Computed values

Crystal & Space group & Theory & Result \\
\hline
AlB₇N₈ & Cmm2, no. 35 & PET-MAD-S 1.6+D3(BJ) (machine-learned potential) & volume of the unit cell (32 atoms) 308.5 Å³ \\
Cd5S4Se & Cm & hybrid DFT (HSE06) & unit cell volume 523.0 Å³; number of formula units Z 2 \\
Cd₃Sn₂PbAs₃Sb₃ & Cm, no. 8 & DFT (PBEsol) & cell volume 752.0 Å³; number of formula units Z 2 \\
LuScIr₆B₄ & P6/mmm, no. 191 & DFT (r2SCAN) & unit cell volume 155.9 Å³; number of formula units Z 1 \\
PrPdCu₄ & F4̄3m, no. 216 & BEEF-vdW & unit cell volume (24 atoms) 385.4 Å³; volume per atom 16.06 Å³ \\
TaV₂C₃ & P4/nmm, no. 129 & DFT (r2SCAN) & volume of the conventional unit cell 117.5 Å³; number of formula units Z 2 \\
CeZrAs4 & P4mm & DFT (r2SCAN) & unit cell volume (6 atoms) 126.7 Å³ \\
ordered Rb₀.₅K₀.₅Sn₂ & F4̄3m, no. 216 & DFT (r2SCAN) & volume of the conventional unit cell (24 atoms) 763.4 Å³ \\